crystal; symmetry; case; method; r2SCAN+U BTE mode-averaged phonon linewidth normalized by frequency at 300 K [%]; relative contribution of phonon coherences to the lattice thermal conductivity at 300 K (BTE, r2SCAN+U) [%]
Ni3O4Zn; Pm-3m, #221; temperature: 300, grain: 20; Boltzmann equation in r2SCAN+U; 2.13; 1.58